DFT results

1. PdSBr2 (P-1): r2SCAN+rVV10 main component V_zz of the EFG tensor at S 20.7 ×10²¹ V/m², S-site field-gradient asymmetry parameter 0.18, magnitude of C_Q(S) 34.7 MHz, highest pure quadrupole resonance frequency of sulfur 17.4 MHz
2. Rb3TlTe2O8 (P-3m1): r2SCAN main component V_zz of the EFG tensor at Tl -4.76 ×10²¹ V/m², Tl-site field-gradient asymmetry parameter 0.00, main component V_zz of the EFG tensor at Te -3.72 ×10²¹ V/m², Te-site field-gradient asymmetry parameter 0.00
3. hexagonal MgIn2Ga6 (No. 191): r2SCAN main component V_zz of the EFG tensor at Mg -0.56 ×10²¹ V/m², Mg-site field-gradient asymmetry parameter 0.00, magnitude of C_Q(Mg) 2.69 MHz, highest pure quadrupole resonance frequency of magnesium 0.808 MHz, main component V_zz of the EFG tensor at In -2.07 ×10²¹ V/m², In-site field-gradient asymmetry parameter 0.00
4. trigonal Sr9Sn3N2 (No. 164): r2SCAN main component V_zz of the EFG tensor at N 0.16 ×10²¹ V/m², N-site field-gradient asymmetry parameter 0.00, magnitude of C_Q(N) 0.080 MHz, highest pure quadrupole resonance frequency of nitrogen 0.060 MHz
5. orthorhombic MgIrO4 (No. 30): r2SCAN main component V_zz of the EFG tensor at Mg -1.27 ×10²¹ V/m², Mg-site field-gradient asymmetry parameter 0.67, magnitude of C_Q(Mg) 6.09 MHz, highest pure quadrupole resonance frequency of magnesium 1.70 MHz
6. YHf2P3 (P-3m1): r2SCAN main component V_zz of the EFG tensor at Y 0.67 ×10²¹ V/m², Y-site field-gradient asymmetry parameter 0.00, main component V_zz of the EFG tensor at Hf -1.99 ×10²¹ V/m², Hf-site field-gradient asymmetry parameter 0.00, magnitude of C_Q(Hf) 162 MHz, highest pure quadrupole resonance frequency of hafnium 34.7 MHz
7. BiScO3 (R3m): r2SCAN main component V_zz of the EFG tensor at Bi -68.9 ×10²¹ V/m², Bi-site field-gradient asymmetry parameter 0.00, magnitude of C_Q(Bi) 704 MHz, highest pure quadrupole resonance frequency of bismuth 117 MHz, main component V_zz of the EFG tensor at Sc 2.32 ×10²¹ V/m², Sc-site field-gradient asymmetry parameter 0.00
8. orthorhombic Ti12InGa3 (No. 47): r2SCAN main component V_zz of the EFG tensor at In -1.70 ×10²¹ V/m², In-site field-gradient asymmetry parameter 0.93, magnitude of C_Q(In) 31.7 MHz, highest pure quadrupole resonance frequency of indium 4.90 MHz
9. orthorhombic Fe4Ni3Pd (No. 51): r2SCAN main component V_zz of the EFG tensor at Pd 2.59 ×10²¹ V/m², Pd-site field-gradient asymmetry parameter 0.13, magnitude of C_Q(Pd) 41.4 MHz, highest pure quadrupole resonance frequency of palladium 12.4 MHz
10. SnSbO2Br (Cmcm): r2SCAN main component V_zz of the EFG tensor at Sn -4.90 ×10²¹ V/m², Sn-site field-gradient asymmetry parameter 0.07, main component V_zz of the EFG tensor at Sb -24.1 ×10²¹ V/m², Sb-site field-gradient asymmetry parameter 0.14, magnitude of C_Q(Sb) 317 MHz, highest pure quadrupole resonance frequency of antimony 94.7 MHz
11. orthorhombic Rb2CaBrCl3 (No. 71): r2SCAN+rVV10 main component V_zz of the EFG tensor at Rb -2.67 ×10²¹ V/m², Rb-site field-gradient asymmetry parameter 0.18, magnitude of C_Q(Rb) 8.63 MHz, highest pure quadrupole resonance frequency of rubidium 4.34 MHz, main component V_zz of the EFG tensor at Ca 1.18 ×10²¹ V/m², Ca-site field-gradient asymmetry parameter 0.65
12. orthorhombic PuNi (No. 63): r2SCAN main component V_zz of the EFG tensor at Ni 3.80 ×10²¹ V/m², Ni-site field-gradient asymmetry parameter 0.76, magnitude of C_Q(Ni) 14.9 MHz, highest pure quadrupole resonance frequency of nickel 8.14 MHz
13. LaPtAg (Pnma): r2SCAN main component V_zz of the EFG tensor at La -4.53 ×10²¹ V/m², La-site field-gradient asymmetry parameter 0.57, magnitude of C_Q(La) 22.6 MHz, highest pure quadrupole resonance frequency of lanthanum 4.67 MHz, main component V_zz of the EFG tensor at Ag -2.47 ×10²¹ V/m²
14. hexagonal Ag3InGa3 (No. 194): r2SCAN main component V_zz of the EFG tensor at Ga -3.91 ×10²¹ V/m², Ga-site field-gradient asymmetry parameter 0.52, magnitude of C_Q(Ga) 16.1 MHz, highest pure quadrupole resonance frequency of gallium 8.43 MHz
15. orthorhombic K2PdTeSe (No. 44): r2SCAN+rVV10 main component V_zz of the EFG tensor at Se -18.7 ×10²¹ V/m², Se-site field-gradient asymmetry parameter 0.00
16. tetragonal La2Pt3AgSn4 (No. 115): r2SCAN main component V_zz of the EFG tensor at La 4.54 ×10²¹ V/m², La-site field-gradient asymmetry parameter 0.40, magnitude of C_Q(La) 22.6 MHz, highest pure quadrupole resonance frequency of lanthanum 4.77 MHz, main component V_zz of the EFG tensor at Ag -2.29 ×10²¹ V/m², Ag-site field-gradient asymmetry parameter 0.00
17. orthorhombic Nb2VRh5 (No. 55): r2SCAN main component V_zz of the EFG tensor at Nb -1.16 ×10²¹ V/m², Nb-site field-gradient asymmetry parameter 0.54, magnitude of C_Q(Nb) 8.99 MHz, highest pure quadrupole resonance frequency of niobium 1.46 MHz, main component V_zz of the EFG tensor at V -2.01 ×10²¹ V/m², V-site field-gradient asymmetry parameter 0.87
18. tetragonal AgAl4 (No. 139): r2SCAN main component V_zz of the EFG tensor at Ag -0.28 ×10²¹ V/m², Ag-site field-gradient asymmetry parameter 0.00
19. V2RhAu (P4/mmm): r2SCAN main component V_zz of the EFG tensor at V 1.97 ×10²¹ V/m², V-site field-gradient asymmetry parameter 0.11, magnitude of C_Q(V) 2.48 MHz, highest pure quadrupole resonance frequency of vanadium 0.531 MHz, Rh-site field-gradient asymmetry parameter 0.00
20. trigonal PbPa2Se6 (No. 162): r2SCAN+rVV10 main component V_zz of the EFG tensor at Pb -0.81 ×10²¹ V/m², Pb-site field-gradient asymmetry parameter 0.00, main component V_zz of the EFG tensor at Pa 7.22 ×10²¹ V/m², Pa-site field-gradient asymmetry parameter 0.00, main component V_zz of the EFG tensor at Se 6.43 ×10²¹ V/m², Se-site field-gradient asymmetry parameter 0.48
21. orthorhombic PrPtAl (No. 62): r2SCAN main component V_zz of the EFG tensor at Al -1.02 ×10²¹ V/m², Al-site field-gradient asymmetry parameter 0.06, magnitude of C_Q(Al) 3.61 MHz, highest pure quadrupole resonance frequency of aluminum 1.08 MHz
22. YZr2Si2 (P4/mbm): r2SCAN main component V_zz of the EFG tensor at Y 6.59 ×10²¹ V/m², Y-site field-gradient asymmetry parameter 0.00, main component V_zz of the EFG tensor at Zr 7.00 ×10²¹ V/m², Zr-site field-gradient asymmetry parameter 0.22, magnitude of C_Q(Zr) 29.8 MHz, highest pure quadrupole resonance frequency of zirconium 8.86 MHz
23. CsBiSnTe3 (P21/m): r2SCAN+rVV10 main component V_zz of the EFG tensor at Cs -5.09 ×10²¹ V/m², Cs-site field-gradient asymmetry parameter 0.72, magnitude of C_Q(Cs) 0.422 MHz, highest pure quadrupole resonance frequency of cesium 0.085 MHz, main component V_zz of the EFG tensor at Bi 2.71 ×10²¹ V/m², Bi-site field-gradient asymmetry parameter 0.25
24. trigonal MgMnPtO6 (No. 163): r2SCAN main component V_zz of the EFG tensor at Mg 0.06 ×10²¹ V/m², Mg-site field-gradient asymmetry parameter 0.00, magnitude of C_Q(Mg) 0.285 MHz, highest pure quadrupole resonance frequency of magnesium 0.086 MHz, main component V_zz of the EFG tensor at Mn 1.18 ×10²¹ V/m², Mn-site field-gradient asymmetry parameter 0.00
25. monoclinic Fe4ZnC (No. 15): r2SCAN main component V_zz of the EFG tensor at Zn 2.29 ×10²¹ V/m², Zn-site field-gradient asymmetry parameter 0.46, magnitude of C_Q(Zn) 6.76 MHz, highest pure quadrupole resonance frequency of zinc 1.95 MHz, main component V_zz of the EFG tensor at C 0.39 ×10²¹ V/m², C-site field-gradient asymmetry parameter 0.67
26. rhombohedral Ti7V6 (No. 166): r2SCAN main component V_zz of the EFG tensor at V -3.79 ×10²¹ V/m², V-site field-gradient asymmetry parameter 0.79, magnitude of C_Q(V) 4.77 MHz, highest pure quadrupole resonance frequency of vanadium 0.954 MHz
27. orthorhombic CaAg2Au10 (No. 69): r2SCAN main component V_zz of the EFG tensor at Ca 0.43 ×10²¹ V/m², Ca-site field-gradient asymmetry parameter 0.09, magnitude of C_Q(Ca) 0.427 MHz, highest pure quadrupole resonance frequency of calcium 0.091 MHz, main component V_zz of the EFG tensor at Ag 7.26 ×10²¹ V/m², Ag-site field-gradient asymmetry parameter 0.76
28. KNaIrF6 (P312): r2SCAN main component V_zz of the EFG tensor at K -1.03 ×10²¹ V/m², K-site field-gradient asymmetry parameter 0.00, magnitude of C_Q(K) 1.50 MHz, highest pure quadrupole resonance frequency of potassium 0.751 MHz, main component V_zz of the EFG tensor at Na 0.67 ×10²¹ V/m², Na-site field-gradient asymmetry parameter 0.00
29. orthorhombic FrCdCmSe3 (No. 63): r2SCAN+rVV10 main component V_zz of the EFG tensor at Fr 12.5 ×10²¹ V/m², Fr-site field-gradient asymmetry parameter 0.09, main component V_zz of the EFG tensor at Cd -7.35 ×10²¹ V/m², Cd-site field-gradient asymmetry parameter 0.02
30. orthorhombic Zr2B (No. 63): r2SCAN main component V_zz of the EFG tensor at B 0.24 ×10²¹ V/m², B-site field-gradient asymmetry parameter 0.78, magnitude of C_Q(B) 0.234 MHz, highest pure quadrupole resonance frequency of boron 0.128 MHz
31. trigonal Cs3SrCd2F9 (No. 164): r2SCAN main component V_zz of the EFG tensor at Sr -0.98 ×10²¹ V/m², Sr-site field-gradient asymmetry parameter 0.00, magnitude of C_Q(Sr) 7.23 MHz, highest pure quadrupole resonance frequency of strontium 1.20 MHz, main component V_zz of the EFG tensor at Cd 0.30 ×10²¹ V/m², Cd-site field-gradient asymmetry parameter 0.00
32. FrPoF6 (R-3m): r2SCAN main component V_zz of the EFG tensor at Fr 11.7 ×10²¹ V/m², Fr-site field-gradient asymmetry parameter 0.00, main component V_zz of the EFG tensor at Po -4.31 ×10²¹ V/m², Po-site field-gradient asymmetry parameter 0.00, main component V_zz of the EFG tensor at F 15.1 ×10²¹ V/m², F-site field-gradient asymmetry parameter 0.06